Simulation summary

At the r2SCAN+rVV10 with HSE06 band edges level, a GdTaO<sub>4</sub>(001)/GaP(110) stack (remark: 4f levels left out) shows a valence band lineup (GdTaO<sub>4</sub> measured from GaP) of -3.36 eV and a conduction band lineup (GdTaO<sub>4</sub> measured from GaP) of 0.0300 eV. According to r2SCAN+rVV10 with HSE06 band edges, Tb<sub>Sc</sub> in monoclinic Rb<sub>2</sub>TbScTe<sub>4</sub> (P2/m) (at the allowed chemical potentials that minimize its formation energy) has a formation energy with the Fermi level at midgap of 0.01 eV. At the SG4 level, rhombohedral ordered In<sub>0.2</sub>Al<sub>0.8</sub>As<sub>0.8</sub>Sb<sub>0.2</sub> (R3m) (remark: doubtful: it includes the strain energy of another functional's geometry) shows a formation energy per atom of -0.22 eV atom⁻¹. According to r2SCAN+rVV10, trigonal BiAuTe (P3m1) has a spectral reflectance R(λ) at 450 nm of 80 %, a spectral reflectance R(λ) at 550 nm of 81 %, a spectral reflectance R(λ) at 633 nm of 82 % and a spectral reflectance R(λ) at 650 nm of 82 %. According to r²SCAN, AgZn2GaSe4 (I-42m) has a frequency of the strongest IR mode of 204 1/cm, an intensity of the strongest IR band of 515 km/mol, a summed IR intensity ΣI_IR of 1370 km/mol and an ω<sub>LO</sub>,max of 268 1/cm. At the r²SCAN level, tetragonal TiNb<sub>2</sub>Cu (P4mm) shows an elastic constant C<sub>11</sub> of 212 GPa, an elastic constant C<sub>12</sub> of 143 GPa, an elastic constant C<sub>13</sub> of 106 GPa, an elastic constant C<sub>33</sub> of 218 GPa, an elastic constant C<sub>44</sub> of 46.1 GPa and an elastic constant C<sub>66</sub> of 53.6 GPa. At the r²SCAN level, tetragonal CaCdGe<sub>2</sub>As<sub>4</sub> (I-4) shows a net magnetization of 0.00 μB/atom. According to HSE, MgScCrS4 (Imma) has a calculated bandgap of 2.52 eV. At the r2SCAN with HSE06 band edges level, Ca<sub>Sc</sub> in orthorhombic CaSc<sub>2</sub>O<sub>4</sub> (calcium scandate) (Cmcm) (remark: further charges may be stable) shows a 0–0 transition energy for electron capture starting from charge state 0 of 3.63 eV, a reorganization energy for electron capture by the q = 0 defect of 0.98 eV, a mean energy of the phonons coupled to electron capture by a center of charge 0 of 60 meV, a Huang–Rhys factor (lower bound) for electron capture in the 0 charge state of 16.4, a classical activation energy for non-radiative electron capture by a centre of charge 0 of 1.78 eV and a PL peak position for radiative electron capture by the 0 charge state of 2.65 eV. At the r2SCAN+U level, MnV2TeO7 (P-1) shows a root-mean-square displacement of manganese atoms along a at 298 K of 0.081 Å, a u<sub>rms</sub>(Mn) along b at 298 K of 0.091 Å, a Mn c-axis RMS displacement at 298 K of 0.084 Å, a root-mean-square displacement of vanadium atoms along a at 298 K of 0.068 Å, a u<sub>rms</sub>(V) along b at 298 K of 0.071 Å and a V c-axis RMS displacement at 298 K of 0.074 Å. At the r²SCAN level, tetragonal Pt<sub>4</sub>Cu<sub>3</sub>Ge (I4/mmm) shows a mean ε2 over 800–2500 nm (interband only, no Drude term) of 21. According to r2SCAN+rVV10, L12 CrPd3 (Pm-3m) (+1.6% biaxial strain in the (001) plane) has an average volume per atom of 14.7 Å3/atom.